crystal; space group; system; theory; remark; calculated bandgap [eV]
Si0.891Ge0.109; Fd-3m; random alloy; HSE06 hybrid DFT; -; 1.12
Ta2HfMg3Nd2La2Ba2O18; P21/c, no. 14; -; HSE06 hybrid DFT; 4f levels left out; 5.74
PuBaRbCl6; P-31c, no. 163; -; r²SCAN+rVV10; -; 1.13
NaMg2(SO3)2(OH)·H2O; P-1, no. 2; -; HSE06 hybrid DFT; -; 6.48
Ni2CrS4; P-1, no. 2; on the lattice of CrV2S4; HSE06 hybrid DFT; -; 0.00
C16H15ClN2O; P-1, no. 2; -; HSE06 hybrid DFT; -; 2.45
Ba4SeS2Te; Pmmm, no. 47; +1% uniaxial strain along [001]; HSE06 hybrid DFT; -; 2.65
Y4LaP5; Immm, no. 71; -; HSE06 hybrid DFT; -; 0.00